## Ba4Ag2N (I4/mmm)
DFT (r2SCAN) results
interband ε2 (0.5 eV): 40
interband ε2 (0.75 eV): 25
interband ε2 (1 eV): 14
interband ε2 (1.25 eV): 5.8
interband ε2 (1.5 eV): 3.4
interband ε2 (2 eV): 7.4

## V2WFe (Pmma)
DFT (r2SCAN) results
interband ε2 (0.5 eV): 58
interband ε2 (0.75 eV): 55
interband ε2 (1 eV): 52
interband ε2 (1.25 eV): 43
interband ε2 (1.5 eV): 37
interband ε2 (2 eV): 28

## Ba2PdAg3Bi4 (P-4m2)
r2SCAN+rVV10 results
interband ε2 (3 eV): 10
interband ε2 (5 eV): 7.4

## MgAg2In (P4/mmm)
DFT (r2SCAN) results
interband ε2 (0.5 eV): 80
interband ε2 (0.75 eV): 44
interband ε2 (1 eV): 45
interband ε2 (1.25 eV): 24
interband ε2 (1.5 eV): 19
interband ε2 (2 eV): 23

## Sc4Mg5Hf (P4/mmm)
DFT (r2SCAN) results
interband ε2 (3 eV): 7.7
interband ε2 (5 eV): 7.1

## AgZr6N4 (Cmcm)
DFT (r2SCAN) results
interband ε2 (0.5 eV): 85
interband ε2 (0.75 eV): 45
interband ε2 (1 eV): 34
interband ε2 (1.25 eV): 27
interband ε2 (1.5 eV): 26
interband ε2 (2 eV): 18

## AcNiSi3 (I4mm)
DFT (r2SCAN) results
interband ε2 (0.5 eV): 29
interband ε2 (0.75 eV): 33
interband ε2 (1 eV): 28
interband ε2 (1.25 eV): 28
interband ε2 (1.5 eV): 23
interband ε2 (2 eV): 26

## MnNbO4 (I-4m2)
r2SCAN+U results
interband ε2 (0.5 eV): 0.02
interband ε2 (0.75 eV): 0.93
interband ε2 (1 eV): 3.3
interband ε2 (1.25 eV): 4.0
interband ε2 (1.5 eV): 3.4
interband ε2 (2 eV): 2.2

## AuF (P2_1/m)
r2SCAN+rVV10 results
interband ε2 (3 eV): 11
interband ε2 (5 eV): 3.5

## AgMg3Se4 (Pm-3m)
DFT (r2SCAN) results
interband ε2 (3 eV): 0.22
interband ε2 (5 eV): 8.4

## Ag2BiGeTe4 (I-42m)
r2SCAN+rVV10 results
interband ε2 (0.5 eV): 0.20
interband ε2 (0.75 eV): 5.9
interband ε2 (1 eV): 7.4
interband ε2 (1.25 eV): 6.4
interband ε2 (1.5 eV): 5.3
interband ε2 (2 eV): 8.4

## Li2Ca7TlN2 (Cmmm)
DFT (r2SCAN) results
interband ε2 (0.5 eV): 25
interband ε2 (0.75 eV): 26
interband ε2 (1 eV): 12
interband ε2 (1.25 eV): 7.0
interband ε2 (1.5 eV): 3.4
interband ε2 (2 eV): 5.2

## Sc3O2S2 (C2/m)
DFT (r2SCAN) results
interband ε2 (0.5 eV): 13
interband ε2 (0.75 eV): 6.3
interband ε2 (1 eV): 6.2
interband ε2 (1.25 eV): 3.8
interband ε2 (1.5 eV): 3.1
interband ε2 (2 eV): 1.8

## Y8Si3Te4S (R-3m)
r2SCAN+rVV10 results
interband ε2 (0.5 eV): 3.3
interband ε2 (0.75 eV): 1.1
interband ε2 (1 eV): 2.6
interband ε2 (1.25 eV): 6.8
interband ε2 (1.5 eV): 9.1
interband ε2 (2 eV): 9.9

## MgPd2Ga5 (Immm)
DFT (r2SCAN) results
interband ε2 (0.5 eV): 78
interband ε2 (0.75 eV): 63
interband ε2 (1 eV): 44
interband ε2 (1.25 eV): 32
interband ε2 (1.5 eV): 28
interband ε2 (2 eV): 24

## LiPd6Be5 (Immm)
DFT (r2SCAN) results
interband ε2 (3 eV): 11
interband ε2 (5 eV): 4.9